{"compound": "HfMoB₄", "space_group": "Immm", "method": "HSE", "formation energy [eV per atom]": -0.70}
{"compound": "K₃LaPr₂Te₆", "space_group": "C2/m", "method": "r2SCAN+rVV10", "formation energy [eV per atom]": -1.70}